Simulation summary

Q: What does r2SCAN meta-GGA give for Pt5Zn4Al [P4/mmm]?
A: The E above hull is 8 meV/atom, the cohesive energy of the solid is 4.52 eV atom⁻¹, the total DOS at the Fermi energy is 0.21 per eV per atom, the bare Sommerfeld coefficient is 4.9 mJ/(mol K²), the calculated density is 14.79 g/cm³ and the energy of formation including the spin-orbit interaction is -0.696 eV atom⁻¹.

Q: What does r2SCAN+rVV10 give for Y8P3Te4S [R-3m]?
A: The E above hull is 14 meV/atom, the cohesive energy of the solid is 5.52 eV atom⁻¹, the total DOS at the Fermi energy is 0.32 per eV per atom, the bare Sommerfeld coefficient is 12.2 mJ/(mol K²), the calculated density is 5.49 g/cm³ and the energy of formation including the spin-orbit interaction is -1.856 eV atom⁻¹.

Task: estimate the r2SCAN meta-GGA result for Ca3Au2Zn [Pnma].
Answer: E above hull 19 meV/atom, cohesive energy of the solid 3.08 eV atom⁻¹, total DOS at the Fermi energy 0.60 per eV per atom, bare Sommerfeld coefficient 8.52 mJ/(mol K²), calculated density 6.22 g/cm³ and energy of formation including the spin-orbit interaction -0.668 eV atom⁻¹

Q: What does r2SCAN meta-GGA give for Y2RuZn2 [C2/m]?
A: The E above hull is 43 meV/atom, the cohesive energy of the solid is 3.86 eV atom⁻¹, the total DOS at the Fermi energy is 0.72 per eV per atom, the bare Sommerfeld coefficient is 8.45 mJ/(mol K²) and the calculated density is 6.48 g/cm³.

Task: estimate the r2SCAN meta-GGA result for Cu2CdMnS4 [I-42m].
Answer: E above hull 38 meV/atom, cohesive energy of the solid 3.58 eV atom⁻¹, total DOS at the Fermi energy 0.36 per eV per atom, bare Sommerfeld coefficient 6.80 mJ/(mol K²) and calculated density 4.44 g/cm³

Task: estimate the r2SCAN meta-GGA result for Ru2Pt [I4/mmm].
Answer: E above hull 9 meV/atom, cohesive energy of the solid 6.11 eV atom⁻¹, total DOS at the Fermi energy 0.81 per eV per atom, bare Sommerfeld coefficient 5.76 mJ/(mol K²), calculated density 15.58 g/cm³ and energy of formation including the spin-orbit interaction -0.014 eV atom⁻¹

Task: estimate the r2SCAN meta-GGA result for Y4Co3Ga [Pmm2].
Answer: E above hull 82 meV/atom, cohesive energy of the solid 4.39 eV atom⁻¹, total DOS at the Fermi energy 0.75 per eV per atom, bare Sommerfeld coefficient 14.16 mJ/(mol K²) and calculated density 5.77 g/cm³

Task: estimate the r2SCAN meta-GGA result for ScHfPtZn [F-43m].
Answer: E above hull 102 meV/atom, cohesive energy of the solid 5.12 eV atom⁻¹, total DOS at the Fermi energy 0.83 per eV per atom, bare Sommerfeld coefficient 7.80 mJ/(mol K²), calculated density 11.14 g/cm³ and energy of formation including the spin-orbit interaction -0.731 eV atom⁻¹

Task: estimate the r2SCAN meta-GGA result for Ir3Ga4 [R-3m].
Answer: E above hull 42 meV/atom, cohesive energy of the solid 5.12 eV atom⁻¹, total DOS at the Fermi energy 0.44 per eV per atom, bare Sommerfeld coefficient 7.28 mJ/(mol K²), calculated density 13.45 g/cm³ and energy of formation including the spin-orbit interaction -0.422 eV atom⁻¹

Task: estimate the r2SCAN meta-GGA result for Sr2Ir4InSn3 [P-4m2].
Answer: E above hull 0.0 meV/atom, cohesive energy of the solid 4.93 eV atom⁻¹, total DOS at the Fermi energy 0.43 per eV per atom, bare Sommerfeld coefficient 10.1 mJ/(mol K²), calculated density 10.58 g/cm³ and energy of formation including the spin-orbit interaction -0.484 eV atom⁻¹

Task: estimate the r2SCAN+rVV10 result for Sr3RhSb2 [Pnma].
Answer: E above hull 54 meV/atom, cohesive energy of the solid 3.88 eV atom⁻¹, total DOS at the Fermi energy 0.40 per eV per atom, bare Sommerfeld coefficient 5.64 mJ/(mol K²), calculated density 5.41 g/cm³ and energy of formation including the spin-orbit interaction -1.003 eV atom⁻¹

Q: What does r2SCAN+rVV10 give for CoSeI [Pmmn]?
A: The E above hull is 70 meV/atom, the cohesive energy of the solid is 3.29 eV atom⁻¹, the total DOS at the Fermi energy is 0.27 per eV per atom, the bare Sommerfeld coefficient is 1.95 mJ/(mol K²), the calculated density is 6.12 g/cm³ and the energy of formation including the spin-orbit interaction is -0.237 eV atom⁻¹.

Task: estimate the r2SCAN meta-GGA result for ScMgIr4Ga2 [P4/mmm].
Answer: E above hull 0.0 meV/atom, cohesive energy of the solid 5.69 eV atom⁻¹, total DOS at the Fermi energy 0.17 per eV per atom, bare Sommerfeld coefficient 3.12 mJ/(mol K²), calculated density 13.97 g/cm³ and energy of formation including the spin-orbit interaction -0.673 eV atom⁻¹

When ScCuSi (TiNiSi type, Pnma) is measured, the density is 4.81 g/cm³ (X-ray density, X-ray diffraction).
Task: estimate the r2SCAN meta-GGA result for ScCuSi [P21/m].
Answer: E above hull 0.0 meV/atom, cohesive energy of the solid 4.90 eV atom⁻¹, total DOS at the Fermi energy 0.13 per eV per atom, bare Sommerfeld coefficient 0.90 mJ/(mol K²) and calculated density 4.89 g/cm³

Task: estimate the r2SCAN meta-GGA result for BaPa4O10 [I4/mmm].
Answer: E above hull 12 meV/atom, cohesive energy of the solid 7.53 eV atom⁻¹, total DOS at the Fermi energy 0.30 per eV per atom, bare Sommerfeld coefficient 10.6 mJ/(mol K²), calculated density 9.53 g/cm³ and energy of formation including the spin-orbit interaction -3.825 eV atom⁻¹

Q: What does r2SCAN meta-GGA give for MgRh4Zn2Sn [P4/mmm]?
A: The E above hull is 13 meV/atom, the cohesive energy of the solid is 4.26 eV atom⁻¹, the total DOS at the Fermi energy is 0.30 per eV per atom, the bare Sommerfeld coefficient is 5.68 mJ/(mol K²), the calculated density is 9.88 g/cm³ and the energy of formation including the spin-orbit interaction is -0.552 eV atom⁻¹.

Task: estimate the r2SCAN meta-GGA result for LaZn [Pnma].
Answer: E above hull 31 meV/atom, cohesive energy of the solid 3.00 eV atom⁻¹, total DOS at the Fermi energy 0.65 per eV per atom, bare Sommerfeld coefficient 3.06 mJ/(mol K²) and calculated density 6.25 g/cm³

Q: What does r2SCAN meta-GGA give for CaAgSn [Imm2]?
A: The E above hull is 0.0 meV/atom, the cohesive energy of the solid is 3.30 eV atom⁻¹, the total DOS at the Fermi energy is 0.25 per eV per atom, the bare Sommerfeld coefficient is 1.77 mJ/(mol K²), the calculated density is 5.99 g/cm³ and the energy of formation including the spin-orbit interaction is -0.567 eV atom⁻¹.

Task: estimate the r2SCAN meta-GGA result for LaYSn6 [P4/mmm].
Answer: E above hull 38 meV/atom, cohesive energy of the solid 3.93 eV atom⁻¹, total DOS at the Fermi energy 0.62 per eV per atom, bare Sommerfeld coefficient 11.76 mJ/(mol K²), calculated density 7.29 g/cm³ and energy of formation including the spin-orbit interaction -0.482 eV atom⁻¹

Task: estimate the r2SCAN meta-GGA result for LaYAl [P-6m2].
Answer: E above hull 63 meV/atom, cohesive energy of the solid 4.16 eV atom⁻¹, total DOS at the Fermi energy 0.95 per eV per atom, bare Sommerfeld coefficient 6.69 mJ/(mol K²) and calculated density 4.91 g/cm³

Task: estimate the r2SCAN+U result for NiPtPoO6 [P42nm].
Answer: E above hull 20 meV/atom, total DOS at the Fermi energy 0.13 per eV per atom, bare Sommerfeld coefficient 2.79 mJ/(mol K²), calculated density 8.91 g/cm³ and energy of formation including the spin-orbit interaction -0.830 eV atom⁻¹

Q: What does r2SCAN meta-GGA give for PtAg [P-6m2]?
A: The E above hull is 11 meV/atom, the cohesive energy of the solid is 4.35 eV atom⁻¹, the total DOS at the Fermi energy is 0.39 per eV per atom, the bare Sommerfeld coefficient is 1.84 mJ/(mol K²), the calculated density is 15.66 g/cm³ and the energy of formation including the spin-orbit interaction is -0.056 eV atom⁻¹.

Task: estimate the r2SCAN meta-GGA result for Hf2CuAl [P4/mmm].
Answer: E above hull 105 meV/atom, cohesive energy of the solid 5.30 eV atom⁻¹, total DOS at the Fermi energy 0.63 per eV per atom, bare Sommerfeld coefficient 5.92 mJ/(mol K²), calculated density 10.62 g/cm³ and energy of formation including the spin-orbit interaction -0.246 eV atom⁻¹

Task: estimate the r2SCAN+rVV10 result for Ag3PuCl8 [C2/m].
Answer: E above hull 42 meV/atom, cohesive energy of the solid 3.21 eV atom⁻¹, total DOS at the Fermi energy 0.56 per eV per atom, bare Sommerfeld coefficient 15.7 mJ/(mol K²), calculated density 4.68 g/cm³ and energy of formation including the spin-orbit interaction -1.249 eV atom⁻¹